Computed values

A P<sub>Si</sub>-F<sub>i</sub> pair in 4H-SiC (P6<sub>3</sub>mc) was studied in HSE06, where its metastable E(+2/+1) - E<sub>VBM</sub> equals 1.41 eV and its metastable E<sub>CBM</sub> - E(+2/+1) equals 1.73 eV. Within PBEsol+D3(BJ), TeI<sub>4</sub> (I4<sub>1</sub>/amd) (remark: doubtful) is found to have an orientationally averaged effective hole mass (harmonic average) of 1.889 m_e. Tl3CuZn2F9 (C2/m) was studied in r²SCAN shifted to the HSE06 gap, where its refractive index for 589 nm light polarised at an angle of 43° to the a-axis equals 1.78, its refractive index n<sub>b</sub> at 589 nm equals 1.82 and its refractive index n for 589 nm light polarised at 46° to the c axis equals 1.83. C10H9CdNO8 (P-1) was studied in r²SCAN+rVV10, where its E_above_hull equals 205 meV/atom, its energy of cohesion equals 5.00 eV/atom and its mass per unit volume equals 2.26 g/cm3. YWFe<sub>11</sub> (Imm2) was studied in r2SCAN, where its heat of formation equals 0.1 eV/atom. ScSi<sub>2</sub> (C2/m) was studied in r2SCAN, where its Sc 3d contribution to N(E<sub>F</sub>) in states per eV per Sc atom equals 0.46 and its Si 3p contribution to N(E<sub>F</sub>) in states per eV per Si atom equals 0.10. Ca8Pd2Ag (Cm) was studied in r2SCAN (remark: elastically unstable), where its C11 equals 49.5 GPa, its C12 equals 17.6 GPa, its C13 equals 16.3 GPa, its C22 equals 48.1 GPa, its C23 equals 18.1 GPa and its C33 equals 34.0 GPa. La2PdAl10 (I4/mmm) was studied in r2SCAN, where its La 5d contribution to N(E<sub>F</sub>) in states per eV per La atom equals 0.32, its La 4f contribution to N(E<sub>F</sub>) in states per eV per La atom equals 0.14, its Pd 4d contribution to N(E<sub>F</sub>) in states per eV per Pd atom equals 0.040 and its Al 3p contribution to N(E<sub>F</sub>) in states per eV per Al atom equals 0.16. Within r²SCAN+rVV10, TlCl<sub>2</sub> (I4<sub>1</sub>/a) (remark: without LO-TO splitting) is found to have a highest phonon wavenumber at q = 0 (without LO–TO splitting) of 281 cm⁻¹. AlB2-type ScB<sub>2</sub> (at T = 300 K) was studied in r2SCAN, where its percentage ratio of third-order to harmonic forces under classical thermal sampling equals 13, its 100 × τ<sub>4ph</sub>⁻¹/τ<sub>total</sub>⁻¹ for heat-carrying modes equals 2 and its coherence contribution to lattice thermal conductivity in percent equals 0.00. Within r²SCAN+rVV10, a (11-20)-oriented surface of Hg<sub>4</sub>CdTe<sub>5</sub> (P3m1) (terminated by Hg<sub>4</sub>CdTe<sub>5</sub> over Hg<sub>4</sub>CdTe<sub>5</sub>) is found to have a surface formation energy of 0.2 J m-2. Within r²SCAN+rVV10, Y4SbTe3 (Pm-3m) is found to have an unscreened plasma energy of the conduction electrons of 5.01 eV, a lowest plasmon energy ħω_pl of 15.99 eV, a solar absorptivity of the opaque material of 51 %, a daylight transmission at 10 nm thickness of 66 % and a mean imaginary part of the interband dielectric function from 800 to 2500 nm of 2.4.